[r²SCAN] Y4ZrAs5 (I4/m): compression modulus = 90 GPa
[r²SCAN] Pt7Cu5 (Pmm2): compression modulus = 222 GPa
[r²SCAN] ZnHf6N4 (Cmcm): compression modulus = 214 GPa
[GGA-PBEsol] BaPtZnIn (R3m): compression modulus = 56 GPa
[r²SCAN] Ir3TaO8 (Immm): compression modulus = 283 GPa
[GGA-PBEsol] CdScSe2 (R-3m): compression modulus = 57 GPa
[GGA-PBEsol] ReRuAl (P4mm): compression modulus = 253 GPa
[GGA-PBEsol] MoWFe6Si4 (I4/mmm): compression modulus = 283 GPa
[r²SCAN] Ti4C3Sb (P63/mmc): compression modulus = 187 GPa
[r2SCAN+rVV10] copper diphosphide (P21/c): compression modulus = 103 GPa
[r²SCAN] strontium monofluorophosphate (P21/c): compression modulus = 59 GPa
[HSE] Cu4SnSb (P4mm): compression modulus = 91 GPa
[GGA-PBEsol] Y4AgAl3 (I4/mmm): compression modulus = 70 GPa
[r²SCAN] Y3Au4Zn2 (Imm2): compression modulus = 87 GPa
[r²SCAN] Fe2Sb (P4/nmm): compression modulus = 93 GPa
[r2SCAN+rVV10] K4TlI5 (I4/m): compression modulus = 15 GPa
[r2SCAN+rVV10] BaHgS2 (Pmc21): compression modulus = 42 GPa
[r2SCAN+U+rVV10] MgMn3Cl8 (R-3m): compression modulus = 24 GPa
[r²SCAN] MgPtAgIn (F-43m): compression modulus = 116 GPa
[r²SCAN] CuInZrSe3 (Cmcm): compression modulus = 38 GPa
[r²SCAN] HfRhPdSn (F-43m): compression modulus = 178 GPa
[r²SCAN] CaBiTaO6 (P-31c): compression modulus = 98 GPa
[GGA-PBEsol] Zn4S3Te (Pm): compression modulus = 68 GPa
[r2SCAN+rVV10] CsSmMnSe3 (Cmcm): compression modulus = 27 GPa